DFT results

Calculations on BaSCl (Immm) with r2SCAN+rVV10 yield a magnetic moment of 0.00 μB per atom.